Crystal, Space group, System, Theory, Remark, Result, expt.
NaCaScF6, P3, -, GGA-PBEsol, -, V/N 11.1 Å³/atom, -
Mg₂Au₃Al, Cmmm, -, r²SCAN, -, "plasma energy ħω_p 7.77 eV; square root of the mean-square Fermi velocity 12.4 ×10⁵ m/s; product of electrical resistivity ρ and carrier mean free path λ 10.4 ×10⁻¹⁶ Ω m²; ωp,min 7.13 eV; maximum plasma energy ħω_p 8.13 eV; ρλ product along the best axis 9.80 ×10⁻¹⁶ Ω m²", -
Cr₄GeC₂As, P6̄m2, -, r²SCAN, -, log-log slope of magnetic moment versus volume 1.61; B 131 GPa, -
CaTiIrO₆, P3̄1c, -, r²SCAN, -, electron mass m* in the basal (ab) plane 4.4 m_e; electron effective mass along c 9.9 m_e, -
SrPuBr₆, R3̄, -, r2SCAN+U, -, opposite-spin valence band edge below the VBM 0.20 eV; width of the fully spin-polarized energy window above the CBM 1.22 eV, -
1L-ZrS₂ in contact with Co(0001), -, -, r2SCAN+rVV10, -, unrelaxed interfacial cleavage energy 1.424 J m⁻²; sheet-to-surface distance 2.012 Å; WF of the contact 5.122 eV; vacuum level (VL) shift due to the added sheet 0.080 eV, -
KAuI6, P-1, -, r2SCAN+rVV10, -, energy spacing of the two uppermost valence bands 0.10 eV, -
Ba₃CaMgSi₂N₆, Cc, "gap: HSE06, wavelength: 589, thickness: 500", r²SCAN, -, calculated Kane energy parameter of the lowest vertical band-to-band transition 0.00 eV, -
C₁₁H₇ClFN₃O, P1̄, -, r2SCAN+rVV10, -, energy spacing of the two uppermost valence bands 0.14 eV, -
RbErMgBr₆, P312, "gap: HSE06, wavelength: 589, thickness: 500", "r2SCAN+rVV10 with independent particles and HSE06's gap, where absorption reaches 1 per μm", -, photon energy at which the absorption coefficient reaches 1 μm⁻¹ 5.56 eV, -
Tm(SeO3)Cl, Pnma, at 300 K, r²SCAN, -, phononic part of the thermal conductivity 2.5 W m-1 K-1; isotope-pure lattice thermal conductivity (LTC) 2.5 W m-1 K-1; lattice thermal conductivity κL for 100 nm grains 1.9 W m-1 K-1; lattice contribution to the thermal diffusivity 1.3 mm²/s; CV per unit volume 1.87 MJ/(m³ K); heat-capacity-weighted anharmonic linewidth-to-frequency ratio in percent 2.5, -
Ti₂MoP₂, P4/mbm, -, r²SCAN, -, N_3d(EF) of Ti in states/(eV·Ti atom) 0.77; N_4d(EF) of Mo in states/(eV·Mo atom) 0.67; N_3p(EF) of P in states/(eV·P atom) 0.096, -
Ag₃In(IO₃)₆, P1̄, -, r²SCAN, -, "per-atom electron population of the occupied I(5p) states 2.2; iodine 5p band centre (filled states only, valence band top at zero) -5.93 eV; per-atom electron population of the occupied O(2p) states 4.9; oxygen 2p band centre (filled states only, valence band top at zero) -3.34 eV", -
Hf2SbTe2, R-3m, -, r2SCAN+rVV10, -, energy per unit area required to peel a layer from the bulk 21.9 meV Å⁻²; E_exf 61 meV/atom; Fermi-level DOS of the isolated layer 0.33 per eV per atom; Φ_monolayer 4.61 eV; monolayer thickness t (top to bottom atomic plane) 6.85 Å, -
Na₂PdO₂, Immm, "sodium-site magnesium, at the allowed chemical potentials that minimize its formation energy", r2SCAN with HSE06 band edges, further charges may be stable, formation energy at the VBM for charge state +1 0.24 eV; formation energy at the VBM for charge state 0 2.24 eV, -
Eu₃In₂P₄, Pnnm, -, B3LYP, -, calculated minimum direct band gap 0.85 eV, "band gap 0.5 eV (approximate, from Eg/2kT fit over 130-300 K, resistivity vs temperature)"
TlCr5S8, C2/m, -, r²SCAN, -, V/N 18.5 Å³/atom, -
BaLaPd2P2, P-3m1, -3.6% biaxial strain in the (0001) plane, GGA-PBEsol, -, V/N 21.0 Å³/atom, -
RbK₂PuI₆, R3, -, r2SCAN+U, -, calculated minimum direct band gap 1.91 eV; calculated band gap including spin-orbit coupling 1.75 eV, -
HgCdTe2, Pbam, -, DD-RSH-CAM with spin-orbit coupling, -, "calculated bandgap difference (lowest direct − fundamental, DD-RSH-CAM) 0.00 eV", -
AgBSe₂, I4̄2d, -, r2SCANh, -, magnetization M 0.00 μB/atom, -
ZnCrRhO₄, Imma, -, r2SCAN+U, -, antiferromagnetic transition temperature 12 K; mean-field ordering temperature 52 K; Curie–Weiss θ -47 K, -
LaAg₇Al₅, Imm2, -, r²SCAN, -, lanthanum electric field gradient (Vzz) 2.42 ×10²¹ V/m²; La quadrupolar asymmetry parameter ηQ 0.22; magnitude of e²qQ/h at the La site 12.1 MHz; highest nuclear quadrupole resonance frequency of lanthanum 2.57 MHz, -
alpha-Na₂PtO₃, C2/c, at a temperature of 600 K, r²SCAN, -, lattice thermal conductivity (κl) along [100] 5.8 W m-1 K-1; κph ∥ b 5.9 W m-1 K-1; lattice thermal conductivity along the c axis 2.2 W m-1 K-1, -